Calculated properties

Q: What does r²SCAN with HSE06 band edges give for the point defect O_i in corundum-type In2O3 (in the growth that favours it most)?
A: The formation energy in the +2 charge state with the Fermi level at the valence band maximum is 1.48 eV, the formation energy in the +1 charge state with the Fermi level at the valence band maximum is 1.93 eV, the formation energy in the 0 charge state with the Fermi level at the valence band maximum is 2.99 eV, the formation energy in the -1 charge state with the Fermi level at the valence band maximum is 5.98 eV and the formation energy in the -2 charge state with the Fermi level at the valence band maximum is 8.68 eV.

Task: estimate the DFT (r2SCAN) result for YbIr3B2 (P6/mmm).
Answer: total magnetic moment per atom 0.00 μB per atom

Q: What does r²SCAN+rVV10 give for P21/m HfTe3(001) on Im-3m Nb(110)?
A: The work of separation per unit area is 1.89 J/m², the minimum atom–atom distance between film and substrate is 2.80 Å and the Φ(HfTe3) − Φ(Nb) is 0.208 eV.

Task: estimate the r²SCAN+rVV10 result for Pd5SbSe2 (I4/mmm).
Answer: N_4d(EF) of Pd in states/(eV·Pd atom) 0.44, N_5s(EF) of Sb in states/(eV·Sb atom) 0.049, N_5p(EF) of Sb in states/(eV·Sb atom) 0.46 and N_4p(EF) of Se in states/(eV·Se atom) 0.71